## diamond-cubic Ge (Fd-3m), B on Ge's site next to S on Ge's site
r2SCAN meta-GGA results
lowest obtained energy ΔE_min at 4.01 Å defect spacing and charge +1, measured from the closest-pair configuration: -0.12 eV
lowest obtained energy ΔE_min at 4.71 Å defect spacing and charge +1, measured from the closest-pair configuration: -0.06 eV
lowest obtained energy ΔE_min at 5.68 Å defect spacing and charge +1, measured from the closest-pair configuration: 0.02 eV

## GaN, defect pair of indium incorporated on the gallium sublattice and tin incorporated on the gallium sublattice
r2SCAN meta-GGA results
lowest obtained energy ΔE_min at 4.5 Å defect spacing and charge +1, measured from the closest-pair configuration: -0.04 eV